Compound & Space group & System & Functional & Median mean free path (MFP) of heat-conducting phonons [nm] & Median speed of heat-carrying phonons [km/s] & κ-weighted median phonon relaxation time [ps] \\
\hline
RhSbS3 & Pnma & at 300 K & r²SCAN & 23 & 2.2 & 13 \\
SrCaMgAsP & Cmc2$_{1}$, orthorhombic & at a temperature of 600 K & r2SCAN+rVV10 & 16 & 2.7 & 5.4 \\
VP$_{4}$ & C2/c, monoclinic & at a temperature of 600 K & r²SCAN & 29 & 4.1 & 6.7 \\
BaSr$_{3}$Te$_{4}$ & Pm-3m, cubic & at a temperature of 600 K & r2SCAN+rVV10 & 15 & 1.7 & 7.5 \\
Ba$_{3}$Ge$_{6}$O$_{12}$N$_{2}$ & P-3, trigonal & at a temperature of 300 K & r²SCAN & 12 & 2.2 & 5.7 \\
TiSnO4 & Cm & at 600 K & r²SCAN & 17 & 3.6 & 4.0 \\
BaGe$_{7}$P$_{12}$ & R-3, rhombohedral & at a temperature of 600 K & r²SCAN & 19 & 2.2 & 8.5 \\
Ag$_{2}$Mn$_{3}$S$_{6}$ & C2/m, monoclinic & at a temperature of 300 K & r²SCAN & 1.5 & 1.7 & 0.92 \\
Cr$_{4}$GeTe$_{8}$ & F-43m, cubic & at a temperature of 600 K & r2SCAN+rVV10 & 35 & 1.6 & 20 \\
MnFe$_{3}$O$_{5}$ & Cmcm, orthorhombic & at a temperature of 300 K & r2SCAN+U & 16 & 3.3 & 4.0 \\
BiAuO$_{3}$ & Pbcm, orthorhombic & at a temperature of 300 K & r²SCAN & 6.9 & 1.8 & 4.1 \\
Ge$_{3}$TeSe$_{2}$ & P3m1, trigonal & at a temperature of 600 K & r2SCAN+rVV10 & 3.7 & 1.7 & 2.1 \\